DFT results

TM gives tetragonal CaZnCu in P4/nmm, #129 a density of states within about 0.2 eV of the Fermi level of 0.496 states/eV per atom.